Within MACE-MPA-0 (machine-learned potential), Sn2Ge2SSe3 (R3m) is found to have a conventional cell volume (hexagonal axes) of 602.5 Å³, a number of formula units Z of 3 and a volume per atom of 25.11 Å³.
Within BEEF-vdW, TaNb6Au (Pm-3, cubic) is found to have a conventional cell volume (Z = 1) of 146.5 Å³.
Within PET-MAD-S 1.6+D3(BJ) (machine-learned potential), RbAgC2 (P4/mmm) is found to have a conventional cell volume (4 atoms) of 104.0 Å³ and a volume per atom of 26.00 Å³.
Within r²SCAN, Nb7Pt (R-3m, rhombohedral) is found to have a conventional cell volume (hexagonal axes, 48 atoms) of 842.9 Å³.
Within r2SCAN+rVV10, NbSi2AsP3 (R3m) is found to have a conventional cell volume (hexagonal axes) of 419.4 Å³ and a number of atoms in the cell of 21.
CaPbTi2O6 (Amm2, orthorhombic) was studied in r²SCAN, where its conventional cell volume (20 atoms) equals 254.0 Å³.
Within DFT-LDA, 1T-TaSe2 is found to have a conventional cell volume (Z = 1) of 61.33 Å³.
Mg2MnRuN4 (P-1, triclinic) was studied in r²SCAN, where its conventional cell volume equals 150.2 Å³ and its number of formula units Z equals 2.
Within r2SCAN+U, W9PoO28(O2) (P-1) is found to have a conventional cell volume (80 atoms) of 1066 Å³.
Mg2GdPd (I4/mmm) was studied in r²SCAN, where its conventional cell volume equals 165.0 Å³ and its number of atoms in the cell equals 8.
rutile-type ZrO2 (P42/mnm) was studied in GGA-PBE, where its conventional cell volume (6 atoms) equals 77.82 Å³.
Within TPSSh, Mg4STe3 (Pmn21, orthorhombic) is found to have a conventional cell volume of 493.1 Å³ and a number of formula units Z of 2.
B2 CoTi (Pm-3m) was studied in PET-OMat-S (machine-learned potential), where its conventional cell volume (2 atoms) equals 26.52 Å³.
Within r²SCAN, In3WN5 (P21) is found to have a conventional cell volume (Z = 8) of 1200 Å³.
Within MACE-MPA-0 (machine-learned potential), Zr2Ti2Ru (R-3m, rhombohedral) is found to have a conventional cell volume (hexagonal axes) of 275.1 Å³ and a number of atoms in the cell of 15.
Sc2Fe3CoSi4 (Pma2, orthorhombic) was studied in GGA-PBE, where its conventional cell volume equals 261.4 Å³ and its number of atoms in the cell equals 20.
Within SevenNet-0 (machine-learned potential), ordered AgIn0.5Ga0.5Se2 (P-3m1, trigonal) is found to have a conventional cell volume of 211.3 Å³ and a number of atoms in the cell of 8.
ThO2 (Fm-3m) was studied in r²SCAN, where its conventional cell volume (12 atoms) equals 175.8 Å³.
Within r²SCAN, Pb6SiSe8 (F-43m, cubic) is found to have a conventional cell volume of 2360 Å³ and a number of atoms in the cell of 60.
Within MS2, LiOH (P4/nmm) is found to have a conventional cell volume (6 atoms) of 53.52 Å³ and a volume per atom of 8.920 Å³.
Ga3BAs4 (P3m1, trigonal) was studied in r²SCAN, where its conventional cell volume equals 164.0 Å³, its number of atoms in the cell equals 8 and its volume per atom equals 20.50 Å³.
SrSi(BO3)2 (R-3) was studied in r²SCAN, where its conventional cell volume (hexagonal axes, Z = 3) equals 305.4 Å³.
Within PET-OMAD-S (machine-learned potential), HgO (P63mc, hexagonal) (remark: doubtful: it relaxed to a cell whose proportions differ from the given one's by over 8%) is found to have a conventional cell volume (Z = 2) of 66.22 Å³.
AuTaCl7 (C2) was studied in r2SCAN+D4, where its conventional cell volume (36 atoms) equals 1034 Å³.